{"formula": "Sn(100) on TiO2-ended BaTiO3(001) (cubic perovskite structure)", "xc": "r²SCAN+rVV10", "remark": "this method failed a lab check: a work of adhesion's change between two substrates", "work of interfacial separation per unit area [J/m²]": 0.70, "work of adhesion Wad (at most 2γ_metal) [J/m²]": 0.70, "wetting angle θ [°]": 79}
{"formula": "SnSe (010) [Cmcm] on Na2Te (110), lattice match 3", "xc": "r²SCAN+rVV10", "interface separation energy [J/m²]": 0.353, "shortest distance across the interface [Å]": 3.16, "interfacial dipole [eV]": 0.413}
{"formula": "Ag (111)/CoSi2 (111) interface", "xc": "r²SCAN+rVV10", "work of interfacial separation per unit area [J/m²]": 2.40, "work of adhesion Wad (at most 2γ_metal) [J/m²]": 2.40, "wetting angle θ [°]": 21, "metal–substrate distance [Å]": 2.13}
{"formula": "hexagonal NbN (10-10) on InGaZnO4 (11-20)", "xc": "r²SCAN+rVV10", "remark": "this method failed a lab check: work of separation", "interface separation energy [J/m²]": 0.878}
{"formula": "BaZrN2 (001) on InAs (110)", "xc": "r²SCAN+rVV10", "interface separation energy [J/m²]": 0.752, "shortest distance across the interface [Å]": 2.18, "interfacial dipole [eV]": -2.62}
{"formula": "F-43m ScPtSb(110) on I-42m Cu2ZnGeS4(110)", "xc": "r²SCAN+rVV10", "interface separation energy [J/m²]": 1.29, "shortest distance across the interface [Å]": 2.47, "interfacial dipole [eV]": -0.68}
{"formula": "SnO (001) on CdO (100)", "xc": "r²SCAN+rVV10", "interface separation energy [J/m²]": 0.48, "shortest distance across the interface [Å]": 3.20, "interfacial dipole [eV]": -0.44}
{"formula": "Pt (111)/Ni2B (112) interface", "xc": "r²SCAN+rVV10", "work of interfacial separation per unit area [J/m²]": 4.07, "metal–substrate distance [Å]": 1.75}
{"formula": "Ba2ZrS4 (001) on KPrS2 (0001)", "xc": "r²SCAN+rVV10", "interface separation energy [J/m²]": 0.22, "shortest distance across the interface [Å]": 3.11, "interfacial dipole [eV]": 0.94}
{"formula": "P-3m1 BaMg2Bi2(0001) on R-3m Bi2GeTe4(0001)", "xc": "r²SCAN+rVV10", "interface separation energy [J/m²]": 0.40, "shortest distance across the interface [Å]": 3.01}
{"formula": "R-3m KNdTe2(10-11) on F-43m InP(110)", "xc": "r²SCAN+rVV10", "interface separation energy [J/m²]": 0.371, "shortest distance across the interface [Å]": 2.87, "interfacial dipole [eV]": -1.01}
{"formula": "P-1 Bi4O7(010) on Fd-3m Ge(111)", "xc": "r²SCAN+rVV10", "interface separation energy [J/m²]": 1.43, "shortest distance across the interface [Å]": 1.77, "interfacial dipole [eV]": -0.73}
{"formula": "Na3PaF8 (110) on Cu2SiS3 (010)", "xc": "r²SCAN+rVV10", "interface separation energy [J/m²]": 0.823, "shortest distance across the interface [Å]": 1.62, "interfacial dipole [eV]": 0.237}
{"formula": "Cu (100) on YAlO3 (001), lattice match 4", "xc": "r²SCAN+rVV10", "remark": "this method failed a lab check: work of separation", "interface separation energy [J/m²]": 1.29}
{"formula": "Pb2ZrTiO6 (110) [perovskite (100)] on NaHoS2 (10-14)", "xc": "r²SCAN+rVV10", "interface separation energy [J/m²]": 1.68, "shortest distance across the interface [Å]": 2.34, "interfacial dipole [eV]": -0.694}
{"formula": "SrTa2O6 (100) on GdScO3 (100)", "xc": "r²SCAN+rVV10", "interface separation energy [J/m²]": 2.85, "shortest distance across the interface [Å]": 2.08, "interfacial dipole [eV]": 0.51}
{"formula": "ScSe (100) on AlP (100)", "xc": "r²SCAN+rVV10", "remark": "this method failed a lab check: work of separation", "interface separation energy [J/m²]": 1.41}
{"formula": "In(101) on YF3(001) (β-YF3 structure)", "xc": "r²SCAN+rVV10", "remark": "this method failed a lab check: a work of adhesion's change between two substrates", "work of interfacial separation per unit area [J/m²]": 0.42, "work of adhesion Wad (at most 2γ_metal) [J/m²]": 0.42, "wetting angle θ [°]": 101}
{"formula": "AlF3 (01-12) on CuBS2 (101)", "xc": "r²SCAN+rVV10", "interface separation energy [J/m²]": 0.50, "shortest distance across the interface [Å]": 2.09, "interfacial dipole [eV]": 0.92}
{"formula": "WC (11-20) on fcc Co (111)", "xc": "r²SCAN+rVV10", "interface separation energy [J/m²]": 4.51, "shortest distance across the interface [Å]": 1.94, "work function difference (WC minus Co) [eV]": -0.462}
{"formula": "P63/mmc Ti2AlN(0001) on I4/mmm Dy2O2Te(103)", "xc": "r²SCAN+rVV10", "remark": "this method failed a lab check: work of separation", "interface separation energy [J/m²]": 2.21}
{"formula": "Pd (111)/PtCoO2 (11−20) interface", "xc": "r²SCAN+rVV10", "work of interfacial separation per unit area [J/m²]": 2.46, "work of adhesion Wad (at most 2γ_metal) [J/m²]": 2.46, "wetting angle θ [°]": 73, "metal–substrate distance [Å]": 2.09}
{"formula": "Fm-3m HfN(100) on I41/amd HfSiO4(101), fit 2", "xc": "r²SCAN+rVV10", "remark": "this method failed a lab check: work of separation", "interface separation energy [J/m²]": 1.77}
{"formula": "CoAl (110)/ZrN (110) interface", "xc": "r²SCAN+rVV10", "work of interfacial separation per unit area [J/m²]": 3.16, "work of adhesion Wad (at most 2γ_metal) [J/m²]": 3.16, "wetting angle θ [°]": 79.6, "metal–substrate distance [Å]": 2.18}